At the DFT (r2SCAN) level, FeMn2C6As6 (P-31m, no. 162) shows a unit-cell volume (15 atoms) of 316.0 Å³.

According to r²SCAN+U, Pb2ThO4 (P4/nmm) has a unit cell volume (Z = 2) of 257.6 Å³.

According to DFT (PBE), SiC (P63/mmc) has a conventional cell volume (4 atoms) of 33.93 Å³.

According to SevenNet-0 (machine-learned potential), Al3Ga2As5 (Imm2, no. 44) has a unit cell volume of 472.4 Å³ and a number of atoms in the cell of 20.

According to r²SCAN+U, β′-MoO3 has a conventional cell volume of 427.8 Å³ and a number of formula units Z of 8.

At the DFT (r2SCAN) level, HfAsN (P4/nmm) shows a volume of the conventional unit cell of 99.65 Å³ and a number of atoms in the cell of 6.

At the optB86b-vdW level, Ba2CuO2Br (R-3m) shows a cell volume (hexagonal axes, 18 atoms) of 463.3 Å³ and a volume per atom of 25.74 Å³.

At the DFT (PBEsol) level, TiSiO4 (I4_1md, no. 109) shows a conventional cell volume of 220.2 Å³ and a number of formula units Z of 4.

According to RPBE, PtCo (Pm-3m, no. 221) has a unit-cell volume of 28.01 Å³ and a number of atoms in the cell of 2.

At the DFT (PBEsol) level, HgCdMg3SeTe4 (Cm, no. 8) shows a unit-cell volume of 646.8 Å³ and a number of formula units Z of 2.

According to HISS, Ag5Y (F-43m, no. 216) has a conventional cell volume (Z = 4) of 478.7 Å³.

At the DFT (r2SCAN) level, ZnCuRhMg (F-43m, no. 216) shows a volume of the conventional unit cell of 219.2 Å³, a number of formula units Z of 4 and a volume per atom of 13.70 Å³.

At the PBE+D3(BJ) level, TiHfS4 (P-3m1, no. 164) shows a cell volume V of 119.5 Å³ and a number of formula units Z of 1.

According to r²SCAN+rVV10, BiSnPS (Pmn2_1, no. 31) has a cell volume (Z = 2) of 207.8 Å³ and a volume per atom of 25.98 Å³.

According to DFT (r2SCAN), Al2Zn5S8 (I-4m2, no. 119) has a cell volume V (Z = 2) of 602.1 Å³.

According to vdW-DF-cx, BaAlSiH (P3m1) has a conventional cell volume of 82.96 Å³, a number of atoms in the cell of 4 and a volume per atom of 20.74 Å³.

According to r²SCAN+rVV10, Mn5N2H6Se5 (Imm2, no. 44) has a unit cell volume (Z = 2) of 623.9 Å³.

According to DFT (r2SCAN), C15 Co2Nb (Fd-3m, no. 227) has a unit cell volume (24 atoms) of 296.8 Å³.

At the DFT (PBE) level, Hf4Mo3C3N4 (I4mm) shows a conventional cell volume of 318.8 Å³ and a number of formula units Z of 2.

At the PET-OMat-S (machine-learned potential) level, Al6Nb3Hf3C10 (P-3m1, no. 164) shows a cell volume of 257.5 Å³, a number of formula units Z of 1 and a volume per atom of 11.70 Å³.

At the PET-OMat-S (machine-learned potential) level, Cu3Au-type Ir3Sc shows a conventional cell volume of 61.43 Å³ and a number of atoms in the cell of 4.

At the r²SCAN+D3(BJ) level, PdO2 (P-3m1) shows a cell volume of 33.80 Å³ and a number of atoms in the cell of 3.

According to PBE+D3(BJ), AlIn3Ga4Sb8 (Cm) has a unit cell volume of 1007 Å³ and a number of formula units Z of 2.

At the vdW-DF-cx level, Y3S4 (R3m, no. 160) shows a cell volume V (hexagonal axes) of 494.6 Å³, a number of atoms in the cell of 21 and a volume per atom of 23.55 Å³.